crystal  symmetry  functional  width of the energy window where the principal components of Re ε differ in sign [eV]  C*ab  L* colour parameter  a* (redness/greenness)  b* (yellowness/blueness)  lowest of the three principal plasma energies [eV]
Sr7LaBi6Br2  Cm  r2SCAN+rVV10  0.01  3  62  -2  2  1.01
monoclinic Al2ReMo2Nb3  C2  r²SCAN  0.00  2  79  1  -1  2.49
tetragonal Al2Pd2Sr  I4/mmm  r²SCAN  0.00  16  89  -4  16  5.48
tetragonal Ga3CuDy  I-4m2  r²SCAN  0.00  2  77  2  0.0  3.68